DFT results

## MgZn2Te3 (Cc), Tm on Zn's site, site 4a at 0.0 0.25 0.5, in the growth that favours it most
r2SCAN+rVV10 with HSE06 band edges results
formation energy (charge +1, Fermi level at VBM): 0.15 eV
formation energy (charge 0, Fermi level at VBM): 2.51 eV
formation energy (charge -1, Fermi level at VBM): 4.15 eV
formation energy (charge -2, Fermi level at VBM): 7.07 eV
formation energy (charge -3, Fermi level at VBM): 9.43 eV

## AgCu2PS4 (I-42m), F on S's site, in the growth that favours it most
r2SCAN with HSE06 band edges results
formation energy (charge +1, Fermi level at VBM): 0.16 eV
formation energy (charge -1, Fermi level at VBM): 2.56 eV

## TeSe₅ (C2), Sb incorporated on the Se sublattice (Sb(Se)), Wyckoff position 2b at (0, 0.95, 0.5), most favourable chemical potential limit for the defect
r2SCAN+rVV10 with HSE06 band edges results
formation energy (charge 0, Fermi level at VBM): 1.37 eV
formation energy (charge -1, Fermi level at VBM): 1.39 eV

## Mg2Si2As3P (C2), Si vacancy, in the growth that favours it most
r2SCAN with HSE06 band edges results
remark: further charges may be stable
formation energy (charge -4, Fermi level at VBM): 9.47 eV

## Ba₄PtTi₂O₁₀ (Cmce), O vacancy (V(O)), 8f site at (0, 0.23, 0.35), most favorable growth conditions for the defect
r2SCAN with HSE06 band edges results
remark: further charges may be stable
formation energy (charge +2, Fermi level at VBM): -1.36 eV
formation energy (charge +1, Fermi level at VBM): 0.94 eV
formation energy (charge 0, Fermi level at VBM): 3.30 eV

## rock-salt SrSe (Fm3̄m), Sr vacancy (V(Sr)), at the chemical potential limit most favorable to the defect
r2SCAN+rVV10 with HSE06 band edges results
formation energy (charge +2, Fermi level at VBM): 2.24 eV
formation energy (charge -1, Fermi level at VBM): 3.28 eV
formation energy (charge -2, Fermi level at VBM): 4.27 eV

## C₁₈H₆F₆N₂O₄ (P2₁/c), O vacancy (V(O)), defect on 4e at 0.18, 0.66, 0.31, at the chemical potentials of the phases the host would decompose to
r2SCAN+rVV10 with HSE06 band edges results
formation energy (charge 0, Fermi level at VBM): 1.06 eV
formation energy (charge -1, Fermi level at VBM): 3.72 eV
formation energy (charge -2, Fermi level at VBM): 7.71 eV

## ScAlN2 (Pmc21), interstitial Al, in the growth that favours it most
r2SCAN with HSE06 band edges results
remark: further charges may be stable
formation energy (charge +3, Fermi level at VBM): -4.32 eV
formation energy (charge +2, Fermi level at VBM): -1.32 eV
formation energy (charge +1, Fermi level at VBM): 2.07 eV
formation energy (charge 0, Fermi level at VBM): 6.25 eV

## CaB4S7 (Pmn21), B on S's site, site 4b at 0.24 0.84 0.51, in the growth that favours it most
r2SCAN with HSE06 band edges results
remark: further charges may be stable
formation energy (charge +1, Fermi level at VBM): 1.76 eV
formation energy (charge 0, Fermi level at VBM): 3.10 eV
formation energy (charge -1, Fermi level at VBM): 4.05 eV
formation energy (charge -2, Fermi level at VBM): 7.06 eV
formation energy (charge -3, Fermi level at VBM): 10.79 eV

## ordered ZnSe₀.₈₇₅S₀.₁₂₅ (F4̄3m), Se vacancy (V(Se)), lattice site 4a (0 0 0), growth environment most favourable for its incorporation
r2SCAN with HSE06 band edges results
remark: further charges may be stable
formation energy (charge +2, Fermi level at VBM): -0.62 eV
formation energy (charge 0, Fermi level at VBM): 2.16 eV

## NaY(PO₄)F (C2/m), S incorporated on the F sublattice (S(F)), at the chemical potential limit most favorable to the defect
r2SCAN with HSE06 band edges results
remark: further charges may be stable
formation energy (charge +3, Fermi level at VBM): -2.67 eV
formation energy (charge +2, Fermi level at VBM): -1.29 eV
formation energy (charge 0, Fermi level at VBM): 3.03 eV
formation energy (charge -1, Fermi level at VBM): 6.34 eV

## CaBi₂O₄ (C2/c), F incorporated on the O sublattice (F(O)), 8f site at (0.1, 0.06, 0.28), most favorable growth conditions for the defect
r2SCAN with HSE06 band edges results
formation energy (charge +1, Fermi level at VBM): -1.90 eV
formation energy (charge -1, Fermi level at VBM): 4.77 eV